First-principles data

Within HSE06, K$_2$HfWO$_6$ (Fm$\bar{3}$m) is found to have a min. optical phonon freq. at Γ (imag. as negative) of 108.6 cm^-1.

Na$_2$InAsIBr$_5$ (P1) was studied in PET-MAD-S 1.6 (machine-learned potential), where its min. optical phonon freq. at Γ (imag. as negative) equals 30.38 cm^-1.